{"compound": "Ba4CrTa3O12", "space_group": "Im-3m, cubic", "method": "r2SCAN+U", "sizes of spin moments (with spin-orbit coupling, Cr) [μB]": 2.31, "sizes of spin moments (with spin-orbit coupling, Ta) [μB]": 0.21, "net spin moment (with spin-orbit coupling) [μB per formula unit]": 1.18}
{"compound": "NiAlIO6", "space_group": "P4_2nm, tetragonal", "method": "r2SCAN meta-GGA", "sizes of spin moments (with spin-orbit coupling, Ni) [μB]": 1.64}
{"compound": "RbLiNp2Se4", "space_group": "Cmcm", "method": "r2SCAN+rVV10", "sizes of spin moments (with spin-orbit coupling, Np) [μB]": 3.57}
{"compound": "Al2AmCmO6", "space_group": "Imm2, orthorhombic", "method": "r2SCAN meta-GGA", "sizes of spin moments (with spin-orbit coupling, Am) [μB]": 5.29, "sizes of spin moments (with spin-orbit coupling, Cm) [μB]": 6.24, "net spin moment (with spin-orbit coupling) [μB per formula unit]": 0.99}
{"compound": "CeIr2Zn20", "space_group": "Fd-3m, cubic", "method": "r2SCAN meta-GGA", "sizes of spin moments (with spin-orbit coupling, Ce) [μB]": 0.29, "net spin moment (with spin-orbit coupling) [μB per formula unit]": 0.26}
{"compound": "Li2SrNpCl8", "space_group": "P2/m, monoclinic", "method": "r2SCAN+rVV10", "sizes of spin moments (with spin-orbit coupling, Np) [μB]": 2.70, "net spin moment (with spin-orbit coupling) [μB per formula unit]": 2.88}
{"compound": "LaZnFeSnO6", "space_group": "Pc, monoclinic", "method": "r2SCAN+U", "sizes of spin moments (with spin-orbit coupling, Fe) [μB]": 3.89}
{"compound": "Sr2MnInTe5", "space_group": "Cmc21", "method": "r2SCAN+rVV10", "sizes of spin moments (with spin-orbit coupling, Mn) [μB]": 4.22, "net spin moment (with spin-orbit coupling) [μB per formula unit]": 4.10}
{"compound": "Bi2PaMoO8", "space_group": "Cmmm", "method": "r2SCAN meta-GGA", "sizes of spin moments (with spin-orbit coupling, Mo) [μB]": 0.43}
{"compound": "MgCoSn", "space_group": "Pnma, orthorhombic", "method": "r2SCAN meta-GGA", "sizes of spin moments (with spin-orbit coupling, Co) [μB]": 1.11}
{"compound": "Ba2LaNpO6", "space_group": "P2_1/c, monoclinic", "method": "r2SCAN meta-GGA", "sizes of spin moments (with spin-orbit coupling, Np) [μB]": 1.69}
{"compound": "NaPb2PuCl8", "space_group": "P2/m", "method": "r2SCAN+U", "sizes of spin moments (with spin-orbit coupling, Pu) [μB]": 4.56, "net spin moment (with spin-orbit coupling) [μB per formula unit]": 4.85}